Calculated properties

CHGNet 0.3.0 (machine-learned potential) predicts that distrontium rhodate [No. 139] has a unit-cell volume of 198.5 Å³ and a number of formula units Z of 2. PBEsol gives HfCuSn [P-6m2] a unit-cell volume of 108.1 Å³ and a number of formula units Z of 2. GFN1-xTB (tight binding) predicts that Zr2S3Se [No. 156] (remark: doubtful: it relaxed to a cell whose proportions differ from the given one's by over 8%) has a unit-cell volume of 130.6 Å³, a number of formula units Z of 1 and a volume per atom of 21.76 Å³. LDA predicts that AgCd2InS4 [I-42m] has a unit-cell volume (16 atoms) of 381.9 Å³. r2SCAN+D3(BJ) gives Pt3TeSe5 [No. 8] a unit-cell volume (18 atoms) of 387.6 Å³. r2SCAN gives V2FeIr [No. 71] a unit-cell volume (8 atoms) of 104.3 Å³. PBEsol gives Pb2Sn2SeS3 [No. 8] a unit-cell volume (16 atoms) of 404.6 Å³ and a volume per atom of 25.29 Å³. r2SCAN gives Zn4AlGa3O10 [Fmm2] a unit-cell volume of 755.9 Å³, a number of atoms in the cell of 72 and a volume per atom of 10.50 Å³.